DFT results

* ferruccite (sodium fluoroborate): HSE06 unit cell volume (24 atoms) 295.3 Å³
* LiSnBi in F$\bar{4}$3m, cubic: optB88-vdW unit cell volume 387.4 Å³, number of atoms in the cell 12, volume per atom 32.28 Å³
* Mg$_{4}$ZnSSeTe$_{3}$ in Cm, monoclinic: r²SCAN+D4 volume of the conventional unit cell 569.4 Å³, number of formula units Z 2
* CsCO$_{3}$ in P2$_{1}$/c, monoclinic: r²SCAN volume of the unit cell (Z = 4) 357.0 Å³
* ordered PbSe$_{0.5}$S$_{0.5}$ in P4/mmm, tetragonal: CHGNet 0.3.0 (machine-learned potential) volume of the conventional unit cell 114.2 Å³, number of atoms in the cell 4
* MgNi$_{2}$O$_{4}$ in Imma, orthorhombic: r²SCAN+U unit cell volume (28 atoms) 279.4 Å³
* Tl$_{2}$Zn$_{3}$F$_{8}$ in C2/m, monoclinic: r²SCAN+rVV10 unit cell volume (Z = 2) 412.9 Å³
* BaLaCuS$_{2}$Se in Cmcm, orthorhombic: PBEsol+D3 volume of the unit cell (24 atoms) 598.9 Å³
* KNaV$_{2}$O$_{6}$ in C2/c, monoclinic: r²SCAN unit cell volume 594.0 Å³, number of atoms in the cell 40
* Sc$_{2}$Ge$_{2}$Se$_{5}$ in P$\bar{3}$m1, trigonal: r²SCAN+rVV10 cell volume (9 atoms) 210.1 Å³, volume per atom 23.34 Å³
* L10 CoPd: LDA volume of the unit cell (2 atoms) 24.58 Å³
* AgSnAs in P4$_{2}$/mmc, tetragonal: PBEsol conventional cell volume (6 atoms) 152.8 Å³, volume per atom 25.47 Å³
* BaRuAs in P4/nmm, tetragonal: rMS-RPBEl unit cell volume (6 atoms) 176.3 Å³, volume per atom 29.38 Å³
* Ba3InP in C2/m: r²SCAN+rVV10 unit-cell volume 825.2 Å³, number of formula units Z 4, volume per atom 41.26 Å³
* Pb2MgSe2Te in Immm: HSE06 cell volume 336.9 Å³, number of formula units Z 2
* HfCu$_{4}$Zn in F$\bar{4}$3m, cubic: PBEsol volume of the conventional unit cell 319.2 Å³, number of formula units Z 4, volume per atom 13.30 Å³